Simulation summary

* NaSr4Sb3O12 [P21/c]: r2SCAN meta-GGA total spin moment per formula unit 0.00 μB
* AuPO3 [Pmma]: r2SCAN+rVV10 net magnetic moment 0.00 μB per formula unit
* TaNb2CrN4 [#160]: DFT (PBEsol) total spin moment 0.47 μB/formula unit
* NbFeSe2 [P21/c]: GAM (remark: other calculations of this phase find no net moment) net moment per formula unit 2.07 μB
* NaLiSO4 [#19]: r2SCAN meta-GGA total magnetic moment 0.00 μB/formula unit
* Sc2NiZn16 [#160]: r2SCAN meta-GGA magnetic moment 0.00 μB/formula unit
* SnCoO2 [#47]: LDA (VWN) magnetic moment 0.00 μB per formula unit
* Ni3SbO6 [P1]: r2SCAN+U net magnetic moment per f.u. 0.00 Bohr magnetons
* orthorhombic Cr2B: r2SCAN meta-GGA total spin moment per formula unit 0.00 μB
* Fe6Co4NiPd [C2/m]: r2SCAN meta-GGA (remark: doubtful: it relaxed to a cell whose proportions differ from the given one's by over 8%; another spin order may be lower) total spin moment per formula unit 26.67 μB
* KAuS5 [#72]: r2SCAN+rVV10 magnetic moment 0.00 μB/formula unit
* Dy2Pt5Si2 [#123]: r2SCAN meta-GGA (remark: another spin order may be lower) magnetic moment 9.67 μB per formula unit